V2InO6 (vanadium indium oxide) (space group C2/m), +0.75% biaxial strain in the (001) plane
functional: PBEsol+DMFT
electronic heat capacity coefficient γ: 19.863 mJ/(mol K²)

Sc4CoZnAl2 intermetallic (space group R-3m)
functional: PBEsol+DMFT
electronic heat capacity coefficient γ: 14.752 mJ/(mol K²)

TiRu2 (space group Cmmm)
functional: PBEsol+DMFT
electronic heat capacity coefficient γ: 9.816 mJ/(mol K²)

Mg4RhHg2Ag intermetallic (space group R-3m)
functional: PBEsol+DMFT
electronic heat capacity coefficient γ: 6.816 mJ/(mol K²)

Co2CuAl intermetallic (space group P4/mmm)
functional: PBEsol+DMFT
electronic heat capacity coefficient γ: 36.424 mJ/(mol K²)

Mn3Pt intermetallic (space group Pm-3m), +1% biaxial strain in the (110) plane
functional: PBEsol+DMFT
electronic heat capacity coefficient γ: 89.36 mJ/(mol K²)

CuNiIn3 intermetallic (space group P3m1)
functional: PBEsol+DMFT
electronic heat capacity coefficient γ: 2.845 mJ/(mol K²)

Co2GaGe2 (cobalt gallium germanide) (space group P-3m1)
functional: PBEsol+DMFT
electronic heat capacity coefficient γ: 4.540 mJ/(mol K²)